Calculated properties

crystal	symmetry	system	functional	remark	result
MgBeSn2As4	I-4	holes	r²SCAN + spin-orbit coupling	The undoped crystal's own electrons and holes change the coefficient by 10 μV/K or more up to 10¹⁸ per cm³ at 900 K, and the second set's often at heavier doping and lower temperature too. Those values hang on the gap, and on giving electrons and holes the same relaxation time. r2SCAN usually makes a gap too narrow. HSE06 gives these bands a gap of 1.20 eV	Seebeck coefficient (1e+18 cm⁻³ doping, 600 K) 569 μV K⁻¹; Seebeck coefficient (1e+19 cm⁻³ doping, 600 K) 374 μV K⁻¹; Seebeck coefficient (1e+20 cm⁻³ doping, 600 K) 198 μV K⁻¹; Seebeck coefficient (1e+21 cm⁻³ doping, 600 K) 83 μV K⁻¹
Li6AsS5I	Cc	holes	HSE06 + spin-orbit coupling	-	Seebeck coefficient (1e+18 cm⁻³ doping, 600 K) 678 μV K⁻¹; Seebeck coefficient (1e+19 cm⁻³ doping, 600 K) 480 μV K⁻¹; Seebeck coefficient (1e+20 cm⁻³ doping, 600 K) 286 μV K⁻¹; Seebeck coefficient (1e+21 cm⁻³ doping, 600 K) 110 μV K⁻¹
Al3GeSr2	R-3m, rhombohedral	-	MACE-MPA-0 (machine-learned potential)	-	polycrystalline shear modulus in the Voigt-Reuss-Hill approximation 31.43 GPa; E_Hill 77.00 GPa; C11 92.76 GPa; C12 27.34 GPa; C13 25.74 GPa; C33 78.31 GPa
AuSbSrTe3	P21/m, monoclinic	(010) facet, 8.8 Å film	DFT-HSE06	-	valence band maximum below the vacuum level 4.95 eV
Cu2Se3Si	Cc, monoclinic	-	DFT-PBEsol	-	calculated smallest direct gap 0.310 eV
CuIrSrZn	R3m, rhombohedral	-1% uniaxial strain along [1-100]	DFT-PBEsol	-	lowest zone-center optical phonon frequency (negative if imaginary) 64.04 cm⁻¹
amorphous Si82B18 oxynitride with 82% N	-	-	r²SCAN+rVV10	a learned potential made the glass	longitudinal sound velocity 9.76 km/s; shear wave speed 5.62 km/s
Ag2F6Sn	P21/c, monoclinic	-	DFT-r2SCAN	-	shear modulus G 5.6 GPa; Young's modulus E 15.2 GPa; Poisson's ratio 0.36; ρ 5.00 g/cm³; bulk modulus (K) 17.6 GPa; universal elastic anisotropy (A_U) 1.1